DFT results

Calculations on SrHfCu4Al2 [P-6m2, hexagonal] with rVV10 yield a unit-cell volume (8 atoms) of 145.5 Å³.
Calculations on ordered Sn0.25Si0.75O2 [Cmmm, orthorhombic] with PET-OMAD-S (machine-learned potential) yield a unit-cell volume of 212.9 Å³, a number of atoms in the cell of 24 and a volume per atom of 8.873 Å³.
Calculations on KRbSr2Bi2 [P4mm, tetragonal] with HSE06 yield a unit-cell volume of 283.8 Å³ and a number of atoms in the cell of 6.
With r2SCAN+U, we obtain for La6Zn4O13 [P1, triclinic] a unit-cell volume of 324.1 Å³ and a number of formula units Z of 1.